First-principles data

Au7Ba2Zn (No. 115) | r2SCAN meta-GGA | Vzz at the Ba nucleus -1.21 ×10²¹ V/m² | quadrupole asymmetry parameter for barium 0.85 | magnitude of the Ba quadrupole coupling constant 6.88 MHz | highest NQR transition frequency for Ba 3.83 MHz | Vzz at the Zn nucleus 2.95 ×10²¹ V/m² | quadrupole asymmetry parameter for zinc 0.00
Co2FeMnNi4 (No. 99), neutral antisite Fe on the Mn sublattice (Fe_Mn), 32-atom cell | DFT (PBEsol) | mean outward displacement of first-shell atoms from the defect site -0.011 Å | maximum atomic displacement in the host lattice 0.015 Å
C2H5K2NO5S2 (P21/c) | r2SCAN+rVV10 | electron effective mass along b 2.3 mₑ | electron effective mass at 3° from the a axis 2.5 mₑ | effective electron mass at 3° to the ab-plane normal 9.4 mₑ
LaAgMgTe3 (P21/m) | r2SCAN+rVV10 and r2SCAN | electron Fröhlich coupling constant 0.929 | Eb (electron polaron) 20 meV | electron polaron mass 0.49 mₑ | Fröhlich electron-phonon coupling parameter for holes 1.02 | hole polaron binding energy 22 meV | polaron mass for holes 0.58 mₑ
AlIrO4 (No. 65) | r2SCAN meta-GGA | plasma frequency 0.40 eV | rms band velocity at the Fermi level 1.69 ×10⁵ m/s | ρ·λ 530 ×10⁻¹⁶ Ω m² | lowest free-carrier plasma energy 0.29 eV | max. plasma freq. 0.56 eV | figure of merit ρλ along the optimal transport axis 286 ×10⁻¹⁶ Ω m²
CaCdSe2 (No. 166) | DFT (PBEsol) | lowest zone-centre optic mode frequency (negative when imaginary) 87.99 cm^-1 | orientationally averaged electronic relative permittivity εr,∞ 7.698 | mean κ_lat (T = 300 K) 1.776 W/(m·K) | lattice thermal conductivity κ⊥ (normal to c) at 300 K 1.736 W/(m·K) | κph ∥ c at 300 K 1.857 W/(m·K) | direction-averaged lattice contribution to the thermal conductivity at 300 K with every element isotopically pure 1.790 W/(m·K)
HfTi3 (No. 194) | PBEsol+DMFT at 600 K with a fixed double counting, paramagnetic | Eg (DMFT, paramagnetic) 0.0 eV | DMFT mass enhancement 1/Z 1.17 | Sommerfeld coefficient γ per formula unit from DMFT 11.6 mJ/(mol K²) | maximum instantaneous local moment along a single axis (DMFT) 1.66 μB | largest long-lived local moment of the paramagnet along a single axis from dynamical mean-field theory 0.16 μB
Na3LiB4C4 (P-6m2) | r2SCAN meta-GGA | ΔEf -0.2 eV per atom